Simulation summary

We ran r2SCAN shifted to the HSE06 gap on HfIrZnAl (F-43m) and found that its direct absorption at 589 nm is 76 per μm and its efficiency of an ideal solar cell 0.5 μm thick by direct absorption is 4.4 %.